Crystal & Symmetry & Case & Functional & Result \\
\hline
ScTa3N6 & C2/m & - & DFT-r2SCAN & bulk modulus 176 GPa \\
Sn3SbTe2 & Immm & - & r2SCAN+rVV10 & resistivity times mean free path along worst axis 22.5 ×10⁻¹⁶ Ω m² \\
Y4Ga2O9 & P2_1/c & compare: mixture & DFT-PBEsol & band gap in PBEsol 3.61 eV \\
AgRuTeO6 & P-31c & - & DFT-r2SCAN & energy above hull 0.0 meV/atom; cohesive energy 4.06 eV/atom; density 6.15 g/cm³; formation energy with spin-orbit coupling -0.887 eV/atom \\
HgCrPuO6 & C2/c & - & r2SCAN+U & other spins edge below the valence band top 0.99 eV; other spins edge above the conduction band bottom 0.64 eV \\
HfZr2N & Immm & - & DFT-r2SCAN & nearest neighbours (Hf–N) 2.19 Å; nearest neighbours (Zr–N) 2.27 Å \\
La6Al2C & Fm-3m & - & DFT-r2SCAN & field gradient Vzz (La) -0.81 ×10²¹ V/m²; field gradient's asymmetry (La) 0.00; quadrupole coupling size (La) 4.04 MHz; highest NQR line (La) 0.865 MHz; field gradient Vzz (Al) 0.00 ×10²¹ V/m²; field gradient Vzz (C) 0.00 ×10²¹ V/m² \\
C15H14ClN3O5 & P-1 & - & r2SCAN+rVV10 & energy above hull 360 meV/atom; cohesive energy 4.89 eV/atom; density 1.63 g/cm³ \\